Simulation summary

According to r2SCAN, YWO4 (C2/c) has a volume of the conventional unit cell of 290.3 Å³ and a number of formula units Z of 4. At the r2SCAN level, Ag2S4SiSr (I-42m, tetragonal) shows a volume of the conventional unit cell (Z = 2) of 351.2 Å³. At the r2SCAN level, Ba3PtO4 (I4/mmm) shows a volume of the conventional unit cell of 291.5 Å³ and a number of atoms in the cell of 16. At the PBEsol level, Zn3InAlO6 (R3m) shows a volume of the conventional unit cell (hexagonal axes, 33 atoms) of 379.2 Å³. According to PET-MAD-S 1.6 (machine-learned potential), In3GaP2As2 (P-4m2) has a volume of the conventional unit cell of 205.2 Å³ and a number of formula units Z of 1. At the r2SCANh level, zinc titanium nitride (P3m1, trigonal) shows a volume of the conventional unit cell (4 atoms) of 42.08 Å³. According to HSE06+D3(BJ), Ge3S4Se2 (P3m1, trigonal) has a volume of the conventional unit cell of 176.7 Å³ and a number of atoms in the cell of 9. According to MACE-MPA-0 (machine-learned potential), Co2Ni5Pt3Cu6 (P1) has a volume of the conventional unit cell (Z = 1) of 198.0 Å³. According to r2SCAN, CsO2Sc (Pna21, orthorhombic) has a volume of the conventional unit cell (16 atoms) of 336.5 Å³. According to PET-OMat-S (machine-learned potential), CNNb2 (P4/mmm, tetragonal) has a volume of the conventional unit cell of 44.99 Å³ and a number of atoms in the cell of 4. At the r2SCAN0 level, Pr2Te4O11 (C2/c) shows a volume of the conventional unit cell of 1055 Å³ and a number of atoms in the cell of 68. At the r2SCAN+D3(BJ) level, Au2P2Se3S (P1) shows a volume of the conventional unit cell (8 atoms) of 185.0 Å³. According to r2SCAN, AsCa2Pd6 (C2/m, monoclinic) has a volume of the conventional unit cell of 324.2 Å³ and a number of formula units Z of 2. At the PBE level, AlLiSi (F-43m, cubic) shows a volume of the conventional unit cell of 209.0 Å³ and a number of atoms in the cell of 12. According to PBEsol, AsCaMg2Sb (P3m1, trigonal) has a volume of the conventional unit cell (5 atoms) of 126.5 Å³. At the r2SCAN level, Al4Au5In (P4/mmm, tetragonal) shows a volume of the conventional unit cell of 172.4 Å³ and a number of formula units Z of 1.